Calculated properties

r2SCAN shifted to the HSE06 gap run on Ba₂SnOF₆ (space group Cc) finished: optical absorption edge at 1 μm⁻¹ (direct transitions only) = 6.56 eV, computed E_onset − Eg = 0.43 eV, optical absorption edge at 10 μm⁻¹ (direct transitions only) = 7.96 eV, absorption coefficient at 589 nm from direct transitions = 0.00 per μm, ideal solar cell efficiency η (thickness L = 0.5 μm, direct absorption) = 0.0 %
r2SCAN+rVV10 shifted to the HSE06 gap run on Rb₂Ho₂HfS₆ (space group C2/m) (remark: 4f levels left out) finished: optical absorption edge at 1 μm⁻¹ (direct transitions only) = 3.69 eV, computed E_onset − Eg = 0.75 eV, optical absorption edge at 10 μm⁻¹ (direct transitions only) = 3.84 eV, absorption coefficient at 589 nm from direct transitions = 0.00 per μm, ideal solar cell efficiency η (thickness L = 0.5 μm, direct absorption) = 0.6 %